Computed values

orthorhombic dicadmium stannate (Cd2SnO4) (space group Pbam, No. 55) by MACE-MPA-0 (machine-learned potential) → cell volume V (14 atoms) 184.8 Å³
hexagonal Ca-La compound CaLa3 (space group P-6m2, No. 187) by r²SCAN-L → cell volume V 156.1 Å³, number of atoms in the cell 4
Cs2TlNd3Te6 (space group C2/m) by r²SCAN+rVV10 → cell volume V (24 atoms) 948.5 Å³
Na2YBiSe4 (space group P2/m) by r²SCAN → cell volume V (Z = 1) 210.3 Å³, volume per atom 26.29 Å³
trigonal cobalt tin silicide (Co2SnSi2) (space group P-3m1, No. 164) by r²SCAN-L → cell volume V (5 atoms) 70.05 Å³, volume per atom 14.01 Å³
trigonal cobalt nickel vanadium antimonide (CoNiV2Sb4) (space group P-3m1, No. 164) by r²SCAN → cell volume V 145.6 Å³, number of formula units Z 1, volume per atom 18.20 Å³
NaB3O5 (space group Cc) by PBE → cell volume V 382.7 Å³, number of atoms in the cell 36
monoclinic indium gallium aluminum nitride (In2Ga3AlN6) (space group Pm, No. 6) by MACE-MPA-0 (machine-learned potential) → cell volume V (Z = 1) 153.7 Å³
IrPS (space group P213) by r²SCAN → cell volume V 182.0 Å³, number of formula units Z 4, volume per atom 15.17 Å³
hexagonal Hf-Cu-In compound HfCuIn (space group P6_3mc, No. 186) by HSE06 → cell volume V 112.6 Å³, number of atoms in the cell 6
orthorhombic carbon monoxide (CO) (space group Pnma, No. 62) by r²SCAN+rVV10 → cell volume V 159.8 Å³, number of atoms in the cell 8
triclinic strontium vanadium antimonide (Sr5VSb4) (space group P1, No. 1) by r²SCAN → cell volume V (60 atoms) 2012 Å³
ScNbGe (space group P4/nmm) by PET-OMAD-S (machine-learned potential) → cell volume V 111.2 Å³, number of atoms in the cell 6
monoclinic Ag-Cu-Pd-Sn compound Ag2Cu3PdSn2 (space group Pm, No. 6) by LDA → cell volume V 120.4 Å³, number of atoms in the cell 8
tetragonal Pd-Ag-Zn-Cd compound Pd4Ag2ZnCd (space group P4/mmm, No. 123) by r²SCAN → cell volume V 126.2 Å³, number of atoms in the cell 8
rhombohedral Ge3Te4 (space group R-3m, No. 166) by r²SCAN+D4 → cell volume V (hexagonal axes) 575.6 Å³, number of formula units Z 3, volume per atom 27.41 Å³
tetragonal bismuth selenide (BiSe3) (space group P4/mmm, No. 123) by PBEsol → cell volume V (Z = 1) 100.7 Å³, volume per atom 25.19 Å³
orthorhombic zinc metasilicate (ZnSiO3) (space group Cmcm, No. 63) by vdW-DF → cell volume V (Z = 4) 178.9 Å³
tetragonal Ni-Au compound Ni5Au (space group P4/mmm, No. 123) by BEEF-vdW → cell volume V (6 atoms) 74.40 Å³
trigonal TaW2S2Se4 (space group P3m1, No. 156) by r²SCAN+D3(BJ) → cell volume V 185.9 Å³, number of atoms in the cell 9, volume per atom 20.65 Å³
CoScO3 (space group Pnma) by r²SCAN+U → cell volume V 185.2 Å³, number of formula units Z 4, volume per atom 9.260 Å³
hexagonal mercury cadmium telluride (HgCdTe2) (space group P6_3mc, No. 186) by PBEsol → cell volume V 275.6 Å³, number of formula units Z 2
SrBiRhO6 (space group P-31c) by r²SCAN → cell volume V (Z = 2) 268.4 Å³
monoclinic copper iridium oxide (CuIr2O5) (space group C2/c, No. 15) by r²SCAN → cell volume V (32 atoms) 346.9 Å³